## WTi3O8 in C2/m
r²SCAN results
volume of the unit cell (Z = 2): 257.9 Å³

## CsLiMnTe2 in I-4m2
r2SCAN+rVV10 results
volume of the unit cell: 317.6 Å³
number of formula units Z: 2

## CaAl2O(BO3)2 in R-3c
r²SCAN results
volume of the unit cell (hexagonal axes): 939.6 Å³
number of formula units Z: 6

## Hf2TeS3 in P-3m1
r2SCAN+D3(BJ) results
unit cell volume (12 atoms): 299.9 Å³

## KNaLaNbO5 in P4/nmm
HSE06 results
unit cell volume (Z = 2): 278.6 Å³

## HfTiSi in P4/nmm
r2SCAN+SOC results
unit cell volume (6 atoms): 102.5 Å³

## VS3 in Cmcm
HSE06+D3(BJ) results
remark: not the ground state; doubtful: a missing or small moment may come from starting with too little spin, or none
cell volume: 257.0 Å³
number of formula units Z: 4

## CuZnS2 in R3m
r²SCAN results
unit-cell volume (hexagonal axes): 656.6 Å³
number of formula units Z: 9
volume per atom: 18.24 Å³

## Al4P2AsSb in Cm
PET-OMat-S (machine-learned potential) results
unit-cell volume: 378.4 Å³
number of atoms in the cell: 16

## ordered W0.625Mo0.375 in P4/mmm
optB86b-vdW results
conventional cell volume: 125.7 Å³
number of atoms in the cell: 8
volume per atom: 15.71 Å³

## La2LuScO6 in P-6m2
r²SCAN results
conventional cell volume: 156.1 Å³
number of atoms in the cell: 10

## Pb4SnS5 in I4/mmm
HSEsol results
cell volume V: 506.1 Å³
number of formula units Z: 2

## In4Sn in P4/nbm
PBEsol results
conventional cell volume (10 atoms): 271.7 Å³
volume per atom: 27.17 Å³

## Li6BaPd2 in P6/mmm
r²SCAN results
unit cell volume (Z = 1): 178.3 Å³
volume per atom: 19.81 Å³

## AlB2-type ZrB2 in P6/mmm
HSE12+SOC results
cell volume: 30.38 Å³
number of atoms in the cell: 3
volume per atom: 10.13 Å³

## SrHfTa2O8 in Cm
SevenNet-0+D3(BJ) (machine-learned potential) results
cell volume: 333.7 Å³
number of atoms in the cell: 24

## HfZrTi2O8 in C222
PBEsol results
unit-cell volume (24 atoms): 304.1 Å³

## CaGaN in P4/nmm
PBEsol results
volume of the unit cell (6 atoms): 93.45 Å³
volume per atom: 15.58 Å³

## H4FeO2Br2 in C2/m
PBEsol results
unit-cell volume: 241.6 Å³
number of formula units Z: 2

## La2Ir4ZnSn3 in P-4m2
r²SCAN results
unit cell volume (10 atoms): 212.1 Å³
volume per atom: 21.21 Å³

## Mg3ZnSi2O8 in Cm
rigid-ion Morse (force field) results
conventional cell volume: 254.7 Å³
number of formula units Z: 2

## BaHgGe2O6 in Pbcn
r²SCAN results
conventional cell volume: 641.6 Å³
number of atoms in the cell: 40

## MgHf4Zn in P4/mmm
PBEsol results
unit cell volume: 123.1 Å³
number of formula units Z: 1

## Al3P2As in P3m1
LDA results
volume of the conventional unit cell: 125.4 Å³
number of formula units Z: 1